Computed values

| Formula | Symmetry | Functional | Result |
|---|---|---|---|
| MoSiC2 | P-4m2 | AM05 | volume of the conventional unit cell 46.30 Å³; number of atoms in the cell 4 |
| orthorhombic Au3Cu | Pmmn, No. 59 | r²SCAN | unit cell volume (Z = 2) 129.4 Å³ |